First-principles data

Within DFT-r2SCAN, VRh4Pt (Cmmm) (remark: metallic, and in good metals electrons carry most of the heat) is found to have a bulk over shear modulus of 1.81, a longitudinal sound speed of 6.03 km/s, a transverse sound speed of 3.40 km/s, a mean sound speed of 3.78 km/s, a Debye temperature of 469 K and a minimum lattice thermal conductivity of 1.2 W/(m K). Within DFT-r2SCAN, ErPtGe (Pnma) is found to have an electrons per atom (filled shells, Ge 4p) of 3.0 and a band centre from the Fermi level (filled shells, Ge 4p) of -3.45 eV. Within DFT-PBEsol, Ru3NbN4 (Pm-3m) is found to have a lowest optical phonon at the zone centre (negative if imaginary) of -392.9 cm⁻¹. Within r2SCAN+rVV10, Cs3Ag2CdBr9 (P-3m1) is found to have a states at the Fermi level of 0.22 per eV per atom.